DFT results

crystal & space group & theory & total magnetization [μB per formula unit] \\
\hline
orthorhombic Y$_6$Co$_2$In & Immm & r²SCAN & 0.38 \\